First-principles data

Zr3Se4Te2 [P-3m1, trigonal]
functional: rVV10
unit cell volume (Z = 1): 250.7 Å³

TiVC2 [R-3m, rhombohedral]
functional: MACE-MPA-0 (machine-learned potential)
conventional cell volume (hexagonal axes, 12 atoms): 113.8 Å³
volume per atom: 9.483 Å³

double perovskite Ba2HoSbO6
functional: PET-OMat-S (machine-learned potential)
remark: not the ground state
volume of the conventional unit cell (40 atoms): 614.3 Å³
volume per atom: 15.36 Å³

K2Pb2PSb [P3m1, trigonal]
functional: rev-vdW-DF2
unit-cell volume: 213.3 Å³
number of formula units Z: 1
volume per atom: 35.56 Å³

Hf3Pd2Zn [P4mm, tetragonal]
functional: MACE-MPA-0 (machine-learned potential)
cell volume V: 109.8 Å³
number of formula units Z: 1

ordered Hf0.5Zr0.5Be2 [P6/mmm, hexagonal]
functional: DFT (PBEsol)
unit cell volume (6 atoms): 78.48 Å³

AgScO2 [R-3m]
functional: DFT (r2SCAN)
cell volume (hexagonal axes, Z = 3): 150.4 Å³

CeFeRh6 [P4/mmm, tetragonal]
functional: DFT (r2SCAN)
volume of the conventional unit cell: 119.8 Å³
number of atoms in the cell: 8

CdAuSb [P4/nmm, tetragonal]
functional: DFT (LDA)
unit cell volume (Z = 2): 144.0 Å³

Cs2SrF4 [I4/mmm]
functional: DFT (r2SCAN)
cell volume V: 334.9 Å³
number of formula units Z: 2

TaSi [P2_13, cubic]
functional: DFT (r2SCAN)
cell volume V: 126.2 Å³
number of atoms in the cell: 8
volume per atom: 15.78 Å³

TiMoCu [P4/nmm]
functional: r²SCAN+SOC
unit cell volume: 86.90 Å³
number of atoms in the cell: 6

C3H4AgN3 [Pna2_1, orthorhombic]
functional: r²SCAN+rVV10
unit cell volume (44 atoms): 429.0 Å³

ScMn2Sb2 [P-3m1]
functional: DFT (PBEsol)
volume of the conventional unit cell (5 atoms): 105.3 Å³

Pt3PdSi4 [Pmc2_1, orthorhombic]
functional: DFT (PBEsol)
unit cell volume: 237.0 Å³
number of atoms in the cell: 16

wolframite-type MgWO4 [P2/c]
functional: PET-OMAD-S (machine-learned potential)
cell volume (12 atoms): 131.6 Å³

Sr3C [Cmme, orthorhombic]
functional: hybrid DFT (HSE06)
cell volume V (16 atoms): 602.5 Å³
volume per atom: 37.66 Å³

FeCo4 [I4/m, tetragonal]
functional: DFT (r2SCAN)
volume of the unit cell (Z = 2): 110.1 Å³

half-Heusler ScAuSn [F-43m, cubic]
functional: DFT (PBEsol)
volume of the unit cell (Z = 4): 264.6 Å³

HgTe [P42/mnm]
functional: Stillinger-Weber (force field)
unit cell volume: 290.7 Å³
number of formula units Z: 4

Ni2AuIn2 [P4/mbm]
functional: PET-OMat-S (machine-learned potential)
cell volume: 165.3 Å³
number of atoms in the cell: 10
volume per atom: 16.53 Å³

InSiS3 [P-31m, trigonal]
functional: r²SCAN+D4
unit cell volume (10 atoms): 220.0 Å³

TaNbMo3Mn [R3m, rhombohedral]
functional: DFT (PBE)
unit cell volume (hexagonal axes): 293.6 Å³
number of formula units Z: 3

In2Se3 (indium sesquiselenide) [Imm2, orthorhombic]
functional: r²SCAN+rVV10
volume of the conventional unit cell (Z = 2): 290.4 Å³

BaMgAuZn2 [Imm2, orthorhombic]
functional: DFT (r2SCAN)
volume of the conventional unit cell (10 atoms): 236.6 Å³

Co3NiSi10 [P-3m1, trigonal]
functional: DFT (r2SCAN)
cell volume: 376.6 Å³
number of atoms in the cell: 28

Y2InGaAl4 [P4/mmm, tetragonal]
functional: DFT (PBEsol)
unit cell volume (8 atoms): 156.6 Å³

PtPdAgIn [Pmmm, orthorhombic]
functional: DFT (PBEsol)
unit cell volume: 64.93 Å³
number of atoms in the cell: 4

LiBiTeO6 [P312, trigonal]
functional: r²SCAN+rVV10
cell volume V: 113.9 Å³
number of formula units Z: 1
volume per atom: 12.65 Å³

Li3P [Fm-3m]
functional: rSCAN
unit cell volume: 210.3 Å³
number of formula units Z: 4
volume per atom: 13.14 Å³

TaCu3 [P4/mmm, tetragonal]
functional: PET-OMat-S (machine-learned potential)
remark: doubtful
cell volume (Z = 1): 55.42 Å³

Al4CrO5(OH)5 [Cmc2_1, orthorhombic]
functional: r²SCAN+rVV10
cell volume V (80 atoms): 648.0 Å³